When Li on Zn's site in ZnBeTe2 [Pmn21] is calculated with DD-RSH-CAM, the (0/1-) CTL above the VBM is 0.06 eV and the (0/1-) CTL below the CBM is 2.81 eV.

We ran r²SCAN and r²SCAN+rVV10 on Tl(IO3)3 [R-3, rhombohedral] and found that its ε_∞ is 4.34, its vibrational part of the static dielectric constant is 10.4, its refractive index is 2.08, its refractive index anisotropy (Δn) is 0.197, its below-bandgap Fresnel reflectance is 0.124 and its electronic polarizability α_e is 24.8 Å³ per formula unit.

We ran r²SCAN+U+rVV10 on Cs2CaVCl6 [Fm-3m] and found that its electron band mass is 2.20 m₀.

We ran r²SCAN+rVV10 on La4SbAs2 [Cmcm, orthorhombic] and found that its avg. Bader charge (La) is 1.38 e, its avg. Bader charge (Sb) is -1.80 e and its avg. Bader charge (As) is -1.85 e.

We ran r2SCAN meta-GGA on CaRh2P2 [P-3m1] and found that its Ca 3d partial density of states at the Fermi level per eV per Ca atom is 0.28, its Rh 4d partial density of states at the Fermi level per eV per Rh atom is 0.64 and its P 3p partial density of states at the Fermi level per eV per P atom is 0.41.

We ran r²SCAN+rVV10 on SrMgSb2 [I4/mmm, tetragonal] and found that its mean imaginary part of the interband dielectric function from 800 to 2500 nm is 4.9.

When SrYCuTe2S [Cmcm] is calculated with r²SCAN+rVV10, the first-neighbor distance r(Cu–S) is 2.42 angstrom, the first-neighbor distance r(Cu–Te) is 2.63 angstrom, the first-neighbor distance r(Y–S) is 2.78 angstrom and the first-neighbor distance r(Sr–S) is 3.06 angstrom.

We ran HSE06 hybrid DFT on α-NbPd3 (biaxially strained by -1.5% in the (110) plane) (remark: without LO-TO splitting) and found that its highest-frequency Γ mode without LO–TO splitting is 234 1/cm.